First-principles data

orthorhombic Y3Ga5 (Pnma, no. 62) | r²SCAN+rVV10 | magnetic moment: 0.00 μB/formula unit
hexagonal Li3Ru (P6_3/mmc, no. 194) | GGA-PBEsol (remark: another spin order may be lower) | net moment: 0.62 μB/formula unit
orthorhombic CoBeSi (Cmcm, no. 63) | r2SCAN meta-GGA | total spin moment: 0.17 μB/formula unit
Co2Cu3 (C2/m) | HSE06 hybrid DFT (remark: another spin order may be lower) | net moment per formula unit: 3.91 μB
orthorhombic TiVO4 (Cmmm, no. 65) | LAK | net moment per formula unit: 1.00 μB
monoclinic ZnNi4O5 (C2/m, no. 12) | r²SCAN+U | net magnetic moment: 0.00 μB per formula unit
hexagonal MnAu5 (P-62m, no. 189) | MS2 (remark: other calculations of this phase find no net moment) | net magnetic moment: 4.45 μB/formula unit
rhombohedral BiY2FeO6 (R3, no. 146) | r²SCAN+rVV10 (remark: not the ground state) | magnetic moment per formula unit: 5.0 μB
hexagonal CeAgGe (P6_3mc, no. 186) | rev-vdW-DF2 (remark: other calculations of this phase find no net moment) | total magnetic moment: 0.99 μB/formula unit
rhombohedral Cr2InTaO6 (R3, no. 146) | r²SCAN-L (remark: another spin order may be lower) | magnetic moment: 2.00 μB per formula unit
orthorhombic AgCuCrO3 (Pnna, no. 52) | PBE+U (remark: another spin order may be lower) | total spin moment: 2.01 μB/formula unit
RbAl(SO4)2 (P-3) | r²SCAN+rVV10 | magnetic moment: 0.00 μB/formula unit